Q: What does r2SCAN give for Nb3Mo2Si3C (space group P63/mcm, #193)?
A: The cell volume per atom is 14.0 A^3/atom.

Q: What does r2SCAN give for BiScCl6 (space group R3, #146)?
A: The cell volume per atom is 30.2 A^3/atom.

Q: What does r²SCAN+rVV10 give for Sm2Au2Hg (space group P4/mbm, #127)?
A: The cell volume per atom is 23.8 A^3/atom.

Task: estimate the r²SCAN-L result for BeHg3Se3Te (space group Amm2, #38).
Answer: cell volume per atom 28.1 A^3/atom